{"formula": "MgCdTe2", "sg": "I-42d", "case": "Dy on Cd's site", "xc": "HSE06", "remark": "further charges may be stable; 4f levels left out", "transition level above valence band (+1/-1) [eV]": 2.36, "transition level below conduction band (+1/-1) [eV]": 0.09}
{"formula": "Ti6CN", "sg": "P-31c", "xc": "r2SCAN", "highest mode slope [cm-1/GPa]": 4.9, "highest mode Gruneisen parameter": 1.29, "least Gruneisen parameter of modes from 50 cm-1": -1.9, "bulk modulus [GPa]": 159}
{"formula": "MnFeO4B", "sg": "Pnma", "xc": "HSE06", "sizes of the largest moments within atomic spheres (Mn) [μB]": 4.15, "sizes of the largest moments within atomic spheres (Fe) [μB]": 4.03, "sizes of the largest moments within atomic spheres (O) [μB]": 0.33}
{"formula": "Li2AgBiBr6", "sg": "R3", "case": "+3% biaxial strain in the (0001) plane", "xc": "r²SCAN+D3(BJ)", "lowest optical phonon at the zone centre (negative if imaginary) [cm⁻¹]": 36.32, "mean electronic relative permittivity": 4.389, "long-wavelength refractive index (mean over directions)": 2.095, "birefringence (extraordinary less ordinary index)": -0.028}
{"formula": "SrGa4O7", "sg": "C2/c", "case": "+1.6% uniaxial strain along [001]", "xc": "PBEsol", "energy relative to the unstrained cell [meV/atom]": 1.542, "uniaxial stress, positive in tension [GPa]": 2.192}
{"formula": "Sr2ZnSi2O7", "sg": "P-421m", "case": "electrons", "xc": "HSE06+SOC", "highest power factor over relaxation time (300 K) [×10¹⁰ W/(m K² s)]": 2.8, "highest power factor over relaxation time (600 K) [×10¹⁰ W/(m K² s)]": 7.6, "highest power factor over relaxation time (900 K) [×10¹⁰ W/(m K² s)]": 14}
{"formula": "GaNaK2As2", "sg": "Ibam", "case": "mobile electrons", "xc": "HSE06+SOC", "Seebeck coefficient at 600 K (doping 1e+18 per cm³) [μV/K]": -411, "Seebeck coefficient at 600 K (doping 1e+19 per cm³) [μV/K]": -242, "Seebeck coefficient at 600 K (doping 1e+20 per cm³) [μV/K]": -171, "Seebeck coefficient at 600 K (doping 1e+21 per cm³) [μV/K]": -108}
{"formula": "Pd6TaTe", "sg": "P4/mmm", "xc": "r2SCAN", "shear modulus [GPa]": 41.4, "Young's modulus [GPa]": 114, "Poisson ratio": 0.38, "density [g/cm³]": 12.2, "hydrostatic bulk modulus [GPa]": 156, "universal anisotropy index": 1.5}
{"formula": "C18H14O2Se2", "sg": "P-1", "xc": "HSEsol", "computed smallest direct gap [eV]": 1.467}
{"formula": "Bi2Au9Ca", "sg": "P63/mmc", "xc": "r2SCAN", "absorption of a small sphere in water (400 to 700 nm) [μm²/μm³]": 16, "absorption of a small sphere in water (700 to 1350 nm) [μm²/μm³]": 5.1}
{"formula": "GaInMgF6", "sg": "P312", "xc": "r2SCAN", "hole Frohlich coupling": 9.61, "mean longitudinal polar phonon [meV]": 29}
{"formula": "SrSbAsO6", "sg": "P-31m", "xc": "HSEsol", "onset of strong absorption (10 per μm) [eV]": 5.433, "reflectance at 589 nm [%]": 8.155, "refractive index at 589 nm": 1.800, "extinction coefficient at 589 nm": 0.000, "refractive index at 193 nm": 2.038, "extinction coefficient at 193 nm": 0.403}
{"formula": "NpAgCsSe3", "sg": "Cmcm", "xc": "r²SCAN+rVV10", "electron mass (along a) [m_e]": 2.8, "electron mass (along c) [m_e]": 3.3, "electron mass (along b) [m_e]": 38}
{"formula": "Au5HfSc4", "sg": "P4/mmm", "xc": "r2SCAN", "hydrostatic bulk modulus [GPa]": 121}
{"formula": "SnGaSr", "sg": "P-6m2", "xc": "r2SCAN", "states at the Fermi level [per eV per atom]": 0.37}
{"formula": "AlAuScLi", "sg": "F-43m", "case": "with the lattice vectors of LiScAuGa", "xc": "GW (G0W0 from r²SCAN)", "computed band gap [eV]": 0.68}
{"formula": "VZn5Pt3", "sg": "Imm2", "xc": "r²SCAN+rVV10", "density of states within about 0.4 eV of the Fermi level [states/eV per atom]": 0.465, "spin polarisation near the Fermi level [%]": 28.17, "largest spin moment on one atom [μB]": 1.919}
{"formula": "L12 Ru3Nb", "sg": "Pm-3m", "case": "uniaxial [110] strain of +1.2%", "xc": "PBEsol", "density of states within about 0.2 eV of the Fermi level [states/eV per atom]": 1.119, "mean Fermi velocity [10⁵ m/s]": 4.765, "uniaxial stress, positive in tension [GPa]": 3.990}
{"formula": "HfSrSi2O7", "sg": "C2", "xc": "r2SCAN", "quadrupole coupling size (Hf) [MHz]": 1219, "highest NQR line (Hf) [MHz]": 257, "field gradient Vzz (Si) [×10²¹ V/m²]": 2.39, "field gradient's asymmetry (Si)": 0.97}
{"formula": "orthorhombic Mo3Fe2O12", "xc": "r²SCAN+U", "mean on site force constant (Fe) [N/m]": 224, "mean on site force constant (Mo) [N/m]": 971, "mean on site force constant (O) [N/m]": 262}
{"formula": "BaCa5Mg2", "sg": "Immm", "xc": "r2SCAN", "computed band gap [eV]": 0.00}
{"formula": "CrAgTe2", "sg": "R3m", "xc": "r²SCAN+SOC", "orbital moments (spins along c, Cr) [μB]": 0.027}
{"formula": "RbSmTe2", "sg": "R-3m", "xc": "HSE06", "electronic permittivity": 5.74, "refractive index": 2.40, "birefringence": 0.353, "reflectance below the gap": 0.169, "electronic polarisability [Å³ per formula unit]": 22.2}
{"formula": "Y6WO12", "sg": "R-3", "experimental value": "formation enthalpy = -6694 kJ/mol", "xc": "r²SCAN+rVV10", "formation energy [eV/atom]": -3.69}
{"formula": "Nd4N2Se3", "sg": "C2/c", "case": "calculated at 300 K", "xc": "r2SCAN", "frequency below which heat is carried in 100 nm grains (50%) [cm-1]": 55, "frequency below which heat is carried in 100 nm grains (90%) [cm-1]": 178}
{"formula": "Co2CaF6", "sg": "P-31m", "xc": "r²SCAN+U", "mean Bader charge (Ca) [e]": 1.71, "mean Bader charge (Co) [e]": 1.54, "mean Bader charge (F) [e]": -0.80}
{"formula": "BaSrZnS3", "sg": "Pnma", "xc": "r²SCAN+rVV10", "highest phonon frequency [cm-1]": 336, "highest longitudinal phonon frequency at gamma [cm-1]": 336, "mean phonon frequency [cm-1]": 168, "Debye temperature of the mean phonon frequency [K]": 322, "widest phonon gap [cm-1]": 0, "zero point energy [meV/atom]": 31.3}
{"formula": "melt-quenched amorphous Al25Hf12.5O62.5", "case": "Ti substituting for Al (TiAl), average over sites", "xc": "HSE06", "remark": "this method missed its lab check; a learned potential made the glass", "vertical level above valence band (charge +1 to 0) [eV]": 5.09, "vertical level below conduction band (charge +1 to 0) [eV]": 0.64, "vertical level above valence band (charge 0 to +1) [eV]": 2.17, "vertical level below conduction band (charge 0 to +1) [eV]": 3.56, "vertical level above valence band (charge -1 to 0) [eV]": 3.81, "vertical level below conduction band (charge -1 to 0) [eV]": 1.92}
{"formula": "Bi6MgO8(SO4)2", "sg": "C2", "xc": "r2SCAN", "electron effective mass [m_e]": 0.65}
{"formula": "Ti6OS2", "sg": "C2/m", "xc": "r2SCAN", "absorption of a small sphere in water (400 to 700 nm) [μm²/μm³]": 14, "absorption of a small sphere in water (700 to 1350 nm) [μm²/μm³]": 4.3}
{"formula": "Fe4S5", "sg": "P4/n", "xc": "r²SCAN+rVV10", "bulk over shear modulus": 1.59, "longitudinal sound speed [km/s]": 3.64, "transverse sound speed [km/s]": 2.13, "mean sound speed [km/s]": 2.36, "Debye temperature [K]": 259, "minimum lattice thermal conductivity [W/(m K)]": 0.59}
{"formula": "Al3AgAs2Se2", "sg": "P-4m2", "xc": "SevenNet-l3i5 (machine-learned potential)", "remark": "without LO-TO splitting", "highest zone-center phonon [cm-1]": 374}